Calculated properties

According to r²SCAN, Ba2ScPt7As3 (I-4m2) has a unit-cell volume (Z = 2) of 515.8 Å³.
According to rev-vdW-DF2, V$_{2}$AuCu (P4mm) has a unit-cell volume (Z = 1) of 56.29 Å³.